DFT results

When CaYGa2 [Amm2] is calculated with r2SCAN, the elastic stiffness C11 is 106 GPa, the elastic stiffness C12 is 40.1 GPa, the elastic stiffness C13 is 30.7 GPa, the elastic stiffness C22 is 92.9 GPa, the elastic stiffness C23 is 28.1 GPa and the elastic stiffness C33 is 104 GPa.
When W/Ga-doped SnO$_{2}$ glass (13 cation % W and 8 cation % Ga) is calculated with r2SCAN (remark: a learned potential made the glass), the ε$_{s}$ is 13.348.